Q: What does r²SCAN give for Ca2Au2O3 [Cmme]?
A: The calculated smallest direct gap is 1.29 eV.

Q: What does TM give for ScIn5N6 [P3m1] (remark: doubtful: the gap is so narrow that the bands may be inverted)?
A: The electron band mass is 0.06 m_e.

Task: estimate the GGA-PBEsol result for a 2D form of Sn3TeSeS4 (remark: doubtful).
Answer: electron band mass 0.34 m_e

Q: What does r²SCAN give for Ca8ZnGa2 [C2/m]?
A: The atomic volume is 31 Å³/atom.